Crystal; Symmetry; Theory; Volume of the unit cell (4 atoms) [Å³]
hexagonal HfNbN2; P-6m2; DFT-PBEsol; 43.60